Computed values

1. (100)-oriented Ga₅Mn₂ surface (P4/mbm): RPBE E_ads(N) from RPBE 0.10 eV
2. BiRu₄ScZr₂ (I4/mmm): RPBE E_ads(N) from RPBE -1.21 eV